First-principles data

crystal; space group; functional; result
La2NiRh3As4; P-4m2; r2SCAN; "5d-projected electron count per La site in the occupied bands 2.2; normalized first moment of the occupied La 5d projected density of states about E_F -2.75 eV; 4f-projected electron count per La site in the occupied bands 0.2; normalized first moment of the occupied La 4f projected density of states about E_F -1.88 eV; 3d-projected electron count per Ni site in the occupied bands 8.9; normalized first moment of the occupied Ni 3d projected density of states about E_F -1.66 eV"
PdNiHf; #107; r2SCAN; "5d-projected electron count per Hf site in the occupied bands 3.0; normalized first moment of the occupied Hf 5d projected density of states about E_F -2.54 eV; 3d-projected electron count per Ni site in the occupied bands 8.9; normalized first moment of the occupied Ni 3d projected density of states about E_F -1.46 eV; 4d-projected electron count per Pd site in the occupied bands 9.2; normalized first moment of the occupied Pd 4d projected density of states about E_F -3.42 eV"